DFT results

Calculations on Rb2CaZn2Se3S (Cm, monoclinic) with r2SCAN+D4 yield an electron band mass of 0.27 mₑ. With SCAN, we obtain for K4CdAsP (R3m, rhombohedral) (same cell size and shape as K4ZnAsP) an electron band mass of 0.28 mₑ. With r2SCAN+U, we obtain for rhombohedral BiFeO3 (R3c) an electron band mass of 5.00 mₑ. With r2SCAN, we obtain for marcasite NaO2 an electron band mass of 17.00 mₑ. Calculations on Na2Sc2RhO6 (C2/m, monoclinic) with r2SCAN yield an electron band mass of 6.90 mₑ. Calculations on KLaTi2O6 (Imm2) with BEEF-vdW yield an electron band mass of 1.02 mₑ. Calculations on KNbO3 (Pm-3m) with r2SCAN yield an electron band mass of 0.46 mₑ. Calculations on C2N2O6S2 (C2/c, monoclinic) (pressurized to 4.5 GPa) with HISS yield an electron band mass of 2.78 mₑ. Calculations on NaMgMnBr5 (C2/c, monoclinic) with r2SCAN+U+rVV10 yield an electron band mass of 0.41 mₑ. With r2SCAN, we obtain for CsKCdF4 (I4mm, tetragonal) an electron band mass of 0.53 mₑ. With r2SCAN, we obtain for SrAlPuO6 (P-31c, trigonal) an electron band mass of 15.00 mₑ. Calculations on LaPS (Pnma, orthorhombic) ([100] axis strained uniaxially by -1.5%) with r2SCAN yield an electron band mass of 0.35 mₑ. Calculations on Rb3PbIn3O8 (R-3m) with r2SCAN yield an electron band mass of 0.39 mₑ. With r2SCAN, we obtain for RbSb2(PO4)(SO4)2 (P-1, triclinic) an electron band mass of 1.60 mₑ. With r2SCAN+rVV10, we obtain for C8H18N10S2 (P-1, triclinic) an electron band mass of 5.20 mₑ. Calculations on NpS2I2 (C2/m) with r2SCAN+rVV10 yield an electron band mass of 17.00 mₑ. With HSE06, we obtain for ordered CdS0.5Se0.25Te0.25 (Amm2, orthorhombic) an electron band mass of 0.13 mₑ. With r2SCAN+rVV10, we obtain for RbLuBeSe3 (Cmcm, orthorhombic) an electron band mass of 0.53 mₑ. Calculations on MgNi4O5(O2)2 (P2/c, monoclinic) with r2SCAN+U yield an electron band mass of 1.70 mₑ. Calculations on ScP2O7 (P21) with r2SCAN yield an electron band mass of 10.00 mₑ. With r2SCAN+rVV10, we obtain for K4Tc2OCl10 (I4/mmm) an electron band mass of 33.00 mₑ. Calculations on CaCoN3 (C2/m, monoclinic) with r2SCAN yield an electron band mass of 8.50 mₑ. Calculations on kieserite-type NiSeO4·H2O with r2SCAN+U yield an electron band mass of 0.56 mₑ. With r2SCAN, we obtain for BaSrMgAs2 (Cmc21, orthorhombic) an electron band mass of 0.36 mₑ.